Simulation summary

Compound  Space group  Case  Theory  Result
CsSrCrO4  P21/m  -  r2SCAN+U  electric field gradient Vzz at Cs 5.13 ×10²¹ V/m²; Cs quadrupolar asymmetry parameter ηQ 0.26; Cs quadrupolar coupling magnitude 0.426 MHz; highest nuclear quadrupole resonance frequency of cesium 0.091 MHz; electric field gradient Vzz at Sr 3.88 ×10²¹ V/m²; Sr quadrupolar asymmetry parameter ηQ 0.54
C3H4BrCdN3S  P21/c  -  r²SCAN  r²SCAN energy gap without spin-orbit interaction 3.81 eV
CdAlSbS  R3m  (11-20) slab, 6.4-Å-thick slab  PBEsol+D3(BJ)  surface electron affinity χ 4.13 eV
CaAg2GeS4  I-42m  -1% uniaxial strain along [001]  r²SCAN  theoretical minimum direct band gap 0.964 eV